According to r²SCAN+rVV10, from the Fermi surface, ScHf2Ru3Si3 (Amm2, orthorhombic) has a mean plasma frequency of 3.81 eV. At the r²SCAN, from the Fermi surface level, Sr2IrN3 (Immm, orthorhombic) shows a mean plasma frequency of 3.44 eV. At the r²SCAN, from the Fermi surface level, TlMnSe2 (I-4m2, tetragonal) shows a mean plasma frequency of 2.76 eV. At the r²SCAN, from the Fermi surface level, YAuGe (P-6m2, hexagonal) shows a mean plasma frequency of 1.66 eV. According to r²SCAN, from the Fermi surface, Sc6ReTe2 (P-62m, hexagonal) has a mean plasma frequency of 1.91 eV. According to r²SCAN, from the Fermi surface, CaNi2Si2 (I4/mmm, tetragonal) has a mean plasma frequency of 5.43 eV. At the a sum over the Fermi surface (r²SCAN on LDA's structure, without spin-orbit coupling) level, YNiAl4 (Cmcm, orthorhombic) shows a mean plasma frequency of 4.46 eV, a lowest plasma frequency of any direction of 3.00 eV, a highest plasma frequency of any direction of 5.18 eV, a root-mean-square Fermi velocity of 6.17 10⁵ m/s, a resistivity times mean free path of 16.3 10⁻¹⁶ Ω m² and a resistivity times mean free path, along the best axis of 12.2 10⁻¹⁶ Ω m². According to r²SCAN, from the Fermi surface, ThPtAsN (P4/nmm, tetragonal) has a mean plasma frequency of 3.99 eV. According to r²SCAN+rVV10, from the Fermi surface, YIrC (Pmmm) has a mean plasma frequency of 4.65 eV. According to r²SCAN, from the Fermi surface, ZrH (Pm-3, cubic) has a mean plasma frequency of 1.76 eV. At the r²SCAN, from the Fermi surface level, Sc5Ge3 (P6_3/mcm, hexagonal) shows a mean plasma frequency of 1.70 eV. According to r²SCAN+rVV10, from the Fermi surface, YRh3Ga2 (Imma, orthorhombic) has a mean plasma frequency of 4.58 eV.